DFT results

Crystal & Space group & Method & Result \\
\hline
HfAgGe$_{2}$ & P4/nmm, tetragonal & BEEF-vdW & cell volume V 146.2 Å³; number of atoms in the cell 8; volume per atom 18.27 Å³ \\
EuIrSn$_{2}$ & Cmcm, orthorhombic & DFT (LDA) & cell volume V 346.6 Å³; number of formula units Z 4; volume per atom 21.66 Å³ \\
bixbyite lanthanum(III) oxide & - & DFT-HSE06 & unit cell volume (80 atoms) 1461 Å³ \\
Ta$_{2}$Mo$_{2}$GeSi & P4mm, tetragonal & DFT-PBEsol & unit cell volume 93.99 Å³; number of formula units Z 1; volume per atom 15.66 Å³ \\
barium uranate(IV) (BaUO$_{3}$) & Imma, orthorhombic & r2SCAN+U & unit cell volume (20 atoms) 347.0 Å³; volume per atom 17.35 Å³ \\
InGa$_{3}$(NO$_{2}$)$_{4}$(NO$_{3}$)$_{16}$ & I$\bar{4}$, tetragonal & HSE06+D3 & volume of the conventional unit cell 2125 Å³; number of atoms in the cell 160 \\
Ti$_{2}$MoAl & F$\bar{4}$3m, cubic & DFT-PBE & conventional cell volume 256.0 Å³; number of formula units Z 4 \\
Na4Be4AsP3 & Imm2 & SOGGA11 & volume of the conventional unit cell 443.5 Å³; number of formula units Z 2; volume per atom 18.48 Å³ \\